DFT results

At the r²SCAN level, rhombohedral Zn₃B₇O₁₃F (space group #161) shows a vibrational entropy (50 K) of 10 J/(mol K), a vibrational entropy (100 K) of 53 J/(mol K), a vibrational entropy (200 K) of 163 J/(mol K), a vibrational entropy (298 K) of 271 J/(mol K), a vibrational entropy (600 K) of 557 J/(mol K) and a vibrational entropy (1000 K) of 823 J/(mol K).